## LaScGa2Al2 (P-3m1), (10-10) surface, ending in GaAl over LaSc
r2SCAN meta-GGA results
E_vac − E_F: 4.4 eV